Computed values

Formula	Symmetry	System	Theory	Remark	Result
Cd2TeS	#160	-	r2SCAN+rVV10 and r2SCAN	-	Fröhlich α (electrons) 0.364; electron polaron stabilization energy 10 meV; electron polaron effective mass 0.11 mₑ; Fröhlich electron-phonon coupling parameter for holes 0.823; hole polaron stabilization energy 23 meV; hole polaron effective mass 0.68 mₑ
CrAgSe2	#160	-	r2SCAN	-	vibrational free energy at 50 K 26 meV atom⁻¹; vibrational free energy at 100 K 19 meV atom⁻¹; vibrational free energy at 200 K -6 meV atom⁻¹; vibrational free energy at 298 K -43 meV atom⁻¹; vibrational free energy at 600 K -198 meV atom⁻¹; vibrational free energy at 1000 K -463 meV atom⁻¹
SnMnSe4	#10	for T = 600 K	r2SCAN+rVV10	metallic, and in good metals electrons carry most of the heat; the lattice part leaves out scattering by electrons, so may be too high	κ_L ∥ a (within one 100 nm grain) 3.9 W m-1 K-1; intragrain lattice thermal conductivity along b for a grain size of 100 nm 4.7 W m-1 K-1; phonon thermal conductivity in the c direction inside one 100 nm grain 0.82 W m-1 K-1
Al6Te2Se3S	#156	under biaxial strain of -2% in the (0001) plane	PET-OMAD-S+D3(BJ) (machine-learned potential)	-	atomic volume 23.8 Å³ per atom
Bi2ZrRb2	#72	-	r2SCAN+rVV10	-	energy above the hull (EAH) 15 meV atom⁻¹; E_coh 3.02 eV/atom; mass density 5.07 g/cm3; ΔE_f with SOC -0.465 eV/atom
half-Heusler TiPtSn	F-43m	-	HSE06	-	net spin moment 0.00 μB per atom
β-MoMgO4	-	point defect Fe_{Mg}, 4i site at (0.2, 0, 0.36)	r2SCAN with HSE06 band edges	-	(+1/+2) double donor level below the conduction band 4.85 eV; (0/+1) donor level above the valence band 2.93 eV; (0/+1) donor level below the conduction band 2.27 eV; (-1/0) acceptor level above the valence band 4.79 eV; (-1/0) acceptor level below the conduction band 0.40 eV
Sn2Nd2O7	#227	for T = 300 K	r2SCAN	-	phonon frequency below which 50% of the heat is carried 52 cm-1; phonon frequency below which 90% of the heat is carried 171 cm-1
PdNb6Ta5	#71	-	r2SCAN	-	V_zz(Pd) -1.04 ×10²¹ V/m²; electric field gradient asymmetry η at the palladium nucleus 0.26; absolute value of the nuclear quadrupole coupling constant of palladium 16.5 MHz; highest ν_NQR(Pd) 4.90 MHz
Be2Pt3Y	#191	-	PBEsol	-	B_0 183 GPa
Tm5S7	#12	-	r2SCAN+rVV10, for the best-conducting or the mean polarisation	-	ħω_p of the lowest plasmon (most conductive polarisation or polarisation average) 1.28 eV
IrNi8	#139	-	r2SCAN	-	1D u_rms(Ni) at 0 K 0.039 Å; 1D u_rms(Ir) at 0 K 0.027 Å
cubic Si(100)/orthorhombic InPO4(011) stack	-	-	r2SCAN+rVV10 with HSE06 band edges	-	hole barrier from Si into InPO4 2.89 eV; electron barrier from InPO4 into Si -0.52 eV
Rh5Ir3	Pmm2	-	r2SCAN	-	unscreened Drude plasma energy 8.61 eV; smallest principal Drude plasma energy ħω_p 8.24 eV; −ε_1/ε_2 at 633 nm 0.91; opaque-surface solar absorptance α_sol 17 %; luminous transmittance of a 10 nm thick film 9 %; spectral width of the hyperbolic regime 0.00 eV
vacancy-ordered double perovskite ZrRb2Cl6	-	-	HSE06+BSE	-	electron–hole binding energy of the lowest direct excitonic state 2.133 eV; first bright exciton energy E_X 3.334 eV; n_BSE(589 nm) 1.853
La2W2O9	P-1	Zr on La's site, site 2i at 0.34 0.85 0.74	r2SCAN with HSE06 band edges	further charges may be stable	(0/+1) donor level above the valence band 3.60 eV; (0/+1) donor level below the conduction band 0.89 eV
GaPt3Si2	#11	-	r2SCAN	-	mean Bader atomic volume of platinum 20.0 Å3; mean Bader atomic volume of gallium 12.0 Å3; mean Bader atomic volume of silicon 10.0 Å3
Ni2Pd3Pt	C2/m	-	r2SCAN	-	total DOS at the Fermi energy calculated with SOC 0.83 per eV per atom
PrNaP2S6	#14	-	r2SCAN shifted to the HSE06 gap	-	long-wavelength refractive index 2.33; high-frequency dielectric constant ε_∞ 5.42; optical constant n at 589 nm 2.44; Δn (long-wavelength limit) 0.096; optical anisotropy Δn (589 nm) 0.110; Abbe number (ν_d) 17
SnSrBa2N	#123	-	r2SCAN+rVV10	-	shear modulus of elasticity 24.0 GPa; Young's modulus E 60.2 GPa; transverse contraction ratio 0.25; mass density 5.20 g/cm3; bulk modulus (K) 40.3 GPa; A^U 0.07
Mg4ScSr	#216	-	r2SCAN	-	per-atom electron population of the occupied Sc(3d) states 1.9; centroid of the occupied Sc 3d PDOS (E_F = 0) -0.73 eV
AlTaMg2B8	#191	point defect V_{Ta}^0, 48 atoms per supercell, pure elements as reference	r2SCAN	-	E_f 3.61 eV
AlZn2Rh4Ti	#123	-	r2SCAN	-	minimum rhodium–aluminum bond distance d_min 2.58 Å; minimum rhodium–zinc bond distance d_min 2.58 Å; minimum titanium–rhodium bond distance d_min 2.61 Å
TiHf2Hg	#123	-	WC	doubtful	mean density of states in a window of roughly ±0.2 eV centred on E_F 0.964 states/eV per atom
Sc4AlN5	#87	-	WC	-	calculated minimum direct band gap 1.091 eV
tetragonal scheelite BiVO4	I41/a	-	r2SCAN	-	Bi-projected ⟨ω_ph⟩ 79 cm-1; V-projected ⟨ω_ph⟩ 398 cm-1; O-projected ⟨ω_ph⟩ 397 cm-1
Ta2Sr4O9	#165	-	r2SCAN shifted to the HSE06 gap	-	long-wavelength refractive index 1.88; high-frequency dielectric constant ε_∞ 3.54; optical constant n at 589 nm 1.91; Δn (long-wavelength limit) 0.052; optical anisotropy Δn (589 nm) 0.055; Abbe number (ν_d) 42
Al3Ru2	#139	-	r2SCAN	-	phonon cutoff energy 54 meV
Ti2ZrCaO7	#2	-	DD-r2SCANH with spin-orbit coupling	-	calculated band gap 5.18 eV
Sn4Ge10SiC	#1	-	HSE06	-	calculated band gap 0.20 eV
SnAlAgSc	#47	-	LDA	-	E_form -0.45 eV/atom
MoVSc2O6	#146	-	r2SCAN+U	-	conduction-band density-of-states effective mass 40 mₑ; conduction-band effective DOS at 300 K 6.3e+21 cm⁻³; ΔE to next CB (same spin) 0.66 eV; hole effective mass 34 mₑ; hole density-of-states effective mass 22 mₑ; effective density of states in the valence band at 300 K 2.6e+21 cm⁻³